Calculated properties

TiGe2O6 (C2/c), at 600 K; r2SCAN; isochoric heat capacity 2.89 MJ/(m³ K)
gunningite (ZnSO4·H2O), at 300 K; r2SCAN; isochoric heat capacity 2.41 MJ/(m³ K)
Be2(BO3)F (R-3c), at 600 K; r2SCAN; isochoric heat capacity 3.30 MJ/(m³ K)